First-principles data

r²SCAN gives BaAgInSn2 [I-4m2] a Vzz at the In nucleus of -8.37 ×10²¹ V/m², an EFG asymmetry parameter η at the In site of 0.00, an unsigned quadrupole coupling constant (QCC) of In of 156 MHz, a highest zero-field quadrupole resonance frequency of the In nuclei of 26.0 MHz, a Vzz at the Sn nucleus of -12.2 ×10²¹ V/m² and an EFG asymmetry parameter η at the Sn site of 0.42.
r²SCAN gives antiperovskite Nd3AlC a Vzz at the Al nucleus of 0.00 ×10²¹ V/m² and a Vzz at the C nucleus of 0.00 ×10²¹ V/m².
r²SCAN predicts that Rh2PdCu9 [P4/mmm] has a Vzz at the Rh nucleus of -0.62 ×10²¹ V/m², an EFG asymmetry parameter η at the Rh site of 0.00, a Vzz at the Pd nucleus of 0.67 ×10²¹ V/m², an EFG asymmetry parameter η at the Pd site of 0.00, an unsigned quadrupole coupling constant (QCC) of Pd of 10.6 MHz and a highest zero-field quadrupole resonance frequency of the Pd nuclei of 3.19 MHz.
r2SCAN+rVV10 gives RbMgHgBr5 [C2/c] a Vzz at the Rb nucleus of 3.18 ×10²¹ V/m², an EFG asymmetry parameter η at the Rb site of 0.76, an unsigned quadrupole coupling constant (QCC) of Rb of 10.3 MHz, a highest zero-field quadrupole resonance frequency of the Rb nuclei of 5.60 MHz, a Vzz at the Mg nucleus of -0.98 ×10²¹ V/m² and an EFG asymmetry parameter η at the Mg site of 0.97.
r²SCAN gives Zr6PtBi [Pm-3] a Vzz at the Zr nucleus of -10.2 ×10²¹ V/m², an EFG asymmetry parameter η at the Zr site of 0.80, an unsigned quadrupole coupling constant (QCC) of Zr of 43.3 MHz, a highest zero-field quadrupole resonance frequency of the Zr nuclei of 11.9 MHz, a Vzz at the Pt nucleus of 0.00 ×10²¹ V/m² and a Vzz at the Bi nucleus of 0.00 ×10²¹ V/m².
r2SCAN+rVV10 gives CdSb [Pbca] a Vzz at the Cd nucleus of 10.7 ×10²¹ V/m², an EFG asymmetry parameter η at the Cd site of 0.77, a Vzz at the Sb nucleus of 20.5 ×10²¹ V/m², an EFG asymmetry parameter η at the Sb site of 0.28, an unsigned quadrupole coupling constant (QCC) of Sb of 269 MHz and a highest zero-field quadrupole resonance frequency of the Sb nuclei of 79.4 MHz.
r²SCAN gives Ra2LaPaO6 [C2/m] a Vzz at the Ra nucleus of -15.6 ×10²¹ V/m², an EFG asymmetry parameter η at the Ra site of 0.70, a Vzz at the La nucleus of -4.64 ×10²¹ V/m², an EFG asymmetry parameter η at the La site of 0.52, an unsigned quadrupole coupling constant (QCC) of La of 23.1 MHz and a highest zero-field quadrupole resonance frequency of the La nuclei of 4.81 MHz.
r²SCAN predicts that Ba2Ru3O8 [C2/m] has a Vzz at the Ba nucleus of -14.1 ×10²¹ V/m², an EFG asymmetry parameter η at the Ba site of 0.62, an unsigned quadrupole coupling constant (QCC) of Ba of 80.3 MHz and a highest zero-field quadrupole resonance frequency of the Ba nuclei of 42.6 MHz.
r2SCAN+rVV10 predicts that C16H16N2O5S [P-1] has a Vzz at the S nucleus of 4.99 ×10²¹ V/m², an EFG asymmetry parameter η at the S site of 0.19, an unsigned quadrupole coupling constant (QCC) of S of 8.38 MHz and a highest zero-field quadrupole resonance frequency of the S nuclei of 4.22 MHz.
r2SCAN+rVV10 predicts that PtBi3Te [P21/m] has a Vzz at the Te nucleus of 16.5 ×10²¹ V/m² and an EFG asymmetry parameter η at the Te site of 0.30.
r²SCAN predicts that CrRhIr6 [P4/mmm] has a Vzz at the Cr nucleus of -0.84 ×10²¹ V/m², an EFG asymmetry parameter η at the Cr site of 0.00, an unsigned quadrupole coupling constant (QCC) of Cr of 3.05 MHz, a highest zero-field quadrupole resonance frequency of the Cr nuclei of 1.53 MHz, a Vzz at the Rh nucleus of 0.63 ×10²¹ V/m² and an EFG asymmetry parameter η at the Rh site of 0.00.
r²SCAN predicts that Ta2RhC [R-3m] has a Vzz at the Ta nucleus of 2.22 ×10²¹ V/m², an EFG asymmetry parameter η at the Ta site of 0.00, an unsigned quadrupole coupling constant (QCC) of Ta of 170 MHz, a highest zero-field quadrupole resonance frequency of the Ta nuclei of 36.4 MHz, a Vzz at the Rh nucleus of -0.93 ×10²¹ V/m² and an EFG asymmetry parameter η at the Rh site of 0.00.
r²SCAN predicts that Eu2VO4(CO3) [P-1] has a Vzz at the V nucleus of 3.14 ×10²¹ V/m², an EFG asymmetry parameter η at the V site of 0.56, an unsigned quadrupole coupling constant (QCC) of V of 3.95 MHz, a highest zero-field quadrupole resonance frequency of the V nuclei of 0.820 MHz, a Vzz at the C nucleus of 3.07 ×10²¹ V/m² and an EFG asymmetry parameter η at the C site of 0.15.
r²SCAN gives SrRhAl4Si2 [P4/mmm] a Vzz at the Al nucleus of 2.55 ×10²¹ V/m², an EFG asymmetry parameter η at the Al site of 0.75, an unsigned quadrupole coupling constant (QCC) of Al of 9.02 MHz, a highest zero-field quadrupole resonance frequency of the Al nuclei of 2.49 MHz, a Vzz at the Si nucleus of 1.75 ×10²¹ V/m² and an EFG asymmetry parameter η at the Si site of 0.00.
r²SCAN gives ScZr3Pd12 [P4/mmm] a Vzz at the Sc nucleus of 0.16 ×10²¹ V/m², an EFG asymmetry parameter η at the Sc site of 0.00, an unsigned quadrupole coupling constant (QCC) of Sc of 0.863 MHz and a highest zero-field quadrupole resonance frequency of the Sc nuclei of 0.185 MHz.
r²SCAN predicts that ScHf2Co [Pnma] has a Vzz at the Sc nucleus of -2.13 ×10²¹ V/m², an EFG asymmetry parameter η at the Sc site of 0.63, an unsigned quadrupole coupling constant (QCC) of Sc of 11.3 MHz, a highest zero-field quadrupole resonance frequency of the Sc nuclei of 2.33 MHz, a Vzz at the Hf nucleus of 15.9 ×10²¹ V/m² and an EFG asymmetry parameter η at the Hf site of 0.68.
r²SCAN predicts that Y3RhGa3Si2 [P-62m] has a Vzz at the Y nucleus of 2.50 ×10²¹ V/m², an EFG asymmetry parameter η at the Y site of 0.70, a Vzz at the Rh nucleus of 4.80 ×10²¹ V/m², an EFG asymmetry parameter η at the Rh site of 0.00, a Vzz at the Ga nucleus of -9.13 ×10²¹ V/m² and an EFG asymmetry parameter η at the Ga site of 0.23.
r²SCAN predicts that HoRuB4 [Pbam] has a Vzz at the Ru nucleus of 5.22 ×10²¹ V/m², an EFG asymmetry parameter η at the Ru site of 0.47, an unsigned quadrupole coupling constant (QCC) of Ru of 58.0 MHz and a highest zero-field quadrupole resonance frequency of the Ru nuclei of 16.7 MHz.
r²SCAN gives Y6As3P2Se [C2/m] a Vzz at the P nucleus of -0.31 ×10²¹ V/m², an EFG asymmetry parameter η at the P site of 0.33, a Vzz at the Se nucleus of -1.32 ×10²¹ V/m² and an EFG asymmetry parameter η at the Se site of 0.53.
r²SCAN predicts that SrCu4Zn4 [I4/m] has a Vzz at the Sr nucleus of 5.49 ×10²¹ V/m², an EFG asymmetry parameter η at the Sr site of 0.00, an unsigned quadrupole coupling constant (QCC) of Sr of 40.5 MHz, a highest zero-field quadrupole resonance frequency of the Sr nuclei of 6.74 MHz, a Vzz at the Cu nucleus of 2.46 ×10²¹ V/m² and an EFG asymmetry parameter η at the Cu site of 0.33.
r²SCAN gives SrMgRhZn2 [P4/mmm] a Vzz at the Sr nucleus of -0.23 ×10²¹ V/m², an EFG asymmetry parameter η at the Sr site of 0.00, an unsigned quadrupole coupling constant (QCC) of Sr of 1.67 MHz, a highest zero-field quadrupole resonance frequency of the Sr nuclei of 0.279 MHz, a Vzz at the Mg nucleus of -3.53 ×10²¹ V/m² and an EFG asymmetry parameter η at the Mg site of 0.00.
r²SCAN gives Ti2CoPt9 [P4/mmm] a Vzz at the Ti nucleus of 0.37 ×10²¹ V/m², an EFG asymmetry parameter η at the Ti site of 0.08, an unsigned quadrupole coupling constant (QCC) of Ti of 2.22 MHz, a highest zero-field quadrupole resonance frequency of the Ti nuclei of 0.476 MHz, a Vzz at the Co nucleus of -2.83 ×10²¹ V/m² and an EFG asymmetry parameter η at the Co site of 0.81.
r²SCAN predicts that VCo2Zn [P4/mmm] has a Vzz at the V nucleus of 1.96 ×10²¹ V/m², an EFG asymmetry parameter η at the V site of 0.15, an unsigned quadrupole coupling constant (QCC) of V of 2.46 MHz, a highest zero-field quadrupole resonance frequency of the V nuclei of 0.527 MHz, a Vzz at the Co nucleus of -2.81 ×10²¹ V/m² and an EFG asymmetry parameter η at the Co site of 0.74.
r2SCAN+rVV10 gives K(NH3)2Cl [C2/c] a Vzz at the K nucleus of 0.47 ×10²¹ V/m², an EFG asymmetry parameter η at the K site of 0.60, an unsigned quadrupole coupling constant (QCC) of K of 0.687 MHz, a highest zero-field quadrupole resonance frequency of the K nuclei of 0.363 MHz, a Vzz at the N nucleus of -7.52 ×10²¹ V/m² and an EFG asymmetry parameter η at the N site of 0.14.
r2SCAN+rVV10 predicts that C20H10Br2N2 [C2/c] has a Vzz at the N nucleus of -9.91 ×10²¹ V/m², an EFG asymmetry parameter η at the N site of 0.31, an unsigned quadrupole coupling constant (QCC) of N of 4.90 MHz, a highest zero-field quadrupole resonance frequency of the N nuclei of 4.05 MHz, a Vzz at the Br nucleus of 78.0 ×10²¹ V/m² and an EFG asymmetry parameter η at the Br site of 0.11.
r²SCAN gives Mg5Ga2Sn [I4/mcm] a Vzz at the Ga nucleus of 1.61 ×10²¹ V/m², an EFG asymmetry parameter η at the Ga site of 0.94, an unsigned quadrupole coupling constant (QCC) of Ga of 6.65 MHz, a highest zero-field quadrupole resonance frequency of the Ga nuclei of 3.78 MHz, a Vzz at the Sn nucleus of 2.40 ×10²¹ V/m² and an EFG asymmetry parameter η at the Sn site of 0.00.
r2SCAN+rVV10 predicts that Ca3Ga2Bi4 [C2/c] has a Vzz at the Ga nucleus of 2.84 ×10²¹ V/m², an EFG asymmetry parameter η at the Ga site of 0.49, an unsigned quadrupole coupling constant (QCC) of Ga of 11.7 MHz and a highest zero-field quadrupole resonance frequency of the Ga nuclei of 6.10 MHz.
r²SCAN predicts that Ba2P6O17 [P21/c] has a Vzz at the Ba nucleus of -10.5 ×10²¹ V/m², an EFG asymmetry parameter η at the Ba site of 0.51, an unsigned quadrupole coupling constant (QCC) of Ba of 60.1 MHz and a highest zero-field quadrupole resonance frequency of the Ba nuclei of 31.3 MHz.
r²SCAN predicts that Ca6ZnGa [I4/mmm] has a Vzz at the Zn nucleus of -1.60 ×10²¹ V/m², an EFG asymmetry parameter η at the Zn site of 0.00, an unsigned quadrupole coupling constant (QCC) of Zn of 4.72 MHz, a highest zero-field quadrupole resonance frequency of the Zn nuclei of 1.42 MHz, a Vzz at the Ga nucleus of 1.20 ×10²¹ V/m² and an EFG asymmetry parameter η at the Ga site of 0.00.
r²SCAN predicts that Pd8Au2Al [C2/m] has a Vzz at the Al nucleus of -0.40 ×10²¹ V/m², an EFG asymmetry parameter η at the Al site of 0.53, an unsigned quadrupole coupling constant (QCC) of Al of 1.41 MHz and a highest zero-field quadrupole resonance frequency of the Al nuclei of 0.404 MHz.
r²SCAN predicts that Sr2GeS8O28 [P21/c] has a Vzz at the Sr nucleus of 3.43 ×10²¹ V/m², an EFG asymmetry parameter η at the Sr site of 0.82, an unsigned quadrupole coupling constant (QCC) of Sr of 25.3 MHz, a highest zero-field quadrupole resonance frequency of the Sr nuclei of 3.97 MHz, a Vzz at the Ge nucleus of 3.58 ×10²¹ V/m² and an EFG asymmetry parameter η at the Ge site of 0.70.
r²SCAN gives MgTeF6 [R-3] a Vzz at the Mg nucleus of -0.142 ×10²¹ V/m², an EFG asymmetry parameter η at the Mg site of 0.00, an unsigned quadrupole coupling constant (QCC) of Mg of 0.684 MHz, a highest zero-field quadrupole resonance frequency of the Mg nuclei of 0.205 MHz, a Vzz at the Te nucleus of -1.27 ×10²¹ V/m² and an EFG asymmetry parameter η at the Te site of 0.00.